DFT (r2SCAN) run on ZnMoO4 (C2/m) finished: net moment = 0.00 μB per formula unit